First-principles data

formula & symmetry & functional & result \\
\hline
ZnPtNiZr & I-4m2 & r2SCAN & d(log moment)/d(log volume) 8.66; bulk modulus of elasticity 164 GPa \\
RhSr₂N₂ & I4/mmm & r2SCAN & d(log moment)/d(log volume) -0.05 \\
Co₃Fe₃Ge₂ & Pmmm & r2SCAN & d(log moment)/d(log volume) 0.69; bulk modulus of elasticity 192 GPa \\
Mg4MnB10 & P6/mmm & r2SCAN & d(log moment)/d(log volume) 0.75; bulk modulus of elasticity 157 GPa \\
Ir₅Co₃ & C2/c & r2SCAN & d(log moment)/d(log volume) 1.19; bulk modulus of elasticity 293 GPa \\
Ru2MnGe & Fm-3m & r2SCAN & d(log moment)/d(log volume) 0.76; bulk modulus of elasticity 236 GPa \\
Ti₁₀Ge₇ & P-31m & r2SCAN & d(log moment)/d(log volume) 4.20; bulk modulus of elasticity 138 GPa \\
Y2CoNi & Amm2 & r2SCAN & d(log moment)/d(log volume) 1.32; bulk modulus of elasticity 66.2 GPa \\
Al₅Ni₄V & P4/mmm & r2SCAN & d(log moment)/d(log volume) 4.92; bulk modulus of elasticity 151 GPa \\
AlCrMo & I4mm & r2SCAN & d(log moment)/d(log volume) 2.87; bulk modulus of elasticity 158 GPa \\
A15 IrTi₃ & Pm-3n & r2SCAN & d(log moment)/d(log volume) 2.08; bulk modulus of elasticity 176 GPa \\
AuCoTa & I4mm & r2SCAN & d(log moment)/d(log volume) 1.74; bulk modulus of elasticity 212 GPa \\
Fe5Sn7 & I4mm & r2SCAN & d(log moment)/d(log volume) 1.04; bulk modulus of elasticity 63.8 GPa \\
VNiSe₄ & Cm & r2SCAN+rVV10 & d(log moment)/d(log volume) 0.50; bulk modulus of elasticity 36.3 GPa \\
IrFeHf₂ & Fm-3m & r2SCAN & d(log moment)/d(log volume) 1.76; bulk modulus of elasticity 187 GPa \\
Ni₂Mn₃Y & Cmmm & r2SCAN & d(log moment)/d(log volume) 0.73; bulk modulus of elasticity 95.5 GPa \\
Pd₅Fe₂ & C2/c & r2SCAN & d(log moment)/d(log volume) 0.14; bulk modulus of elasticity 174 GPa \\
CoNbB₂ & Pnma & r2SCAN & d(log moment)/d(log volume) 2.06; bulk modulus of elasticity 275 GPa \\
Pd₁₃Ni₃ & Amm2 & r2SCAN & d(log moment)/d(log volume) 0.32; bulk modulus of elasticity 179 GPa \\
ScMnO₃ & P2₁/c & r2SCAN+U & d(log moment)/d(log volume) 0.14; bulk modulus of elasticity 120 GPa \\
YbAu2 & I4/mmm & r2SCAN & d(log moment)/d(log volume) -1.54; bulk modulus of elasticity 85.8 GPa \\
Ir₂VTi₅ & P-4m2 & r2SCAN & d(log moment)/d(log volume) 3.47; bulk modulus of elasticity 184 GPa \\
Ga₃CoZr₂ & Cm & r2SCAN & d(log moment)/d(log volume) 2.14; bulk modulus of elasticity 127 GPa \\
Cr₆CN₃ & P1 & r2SCAN & d(log moment)/d(log volume) 1.41; bulk modulus of elasticity 157 GPa \\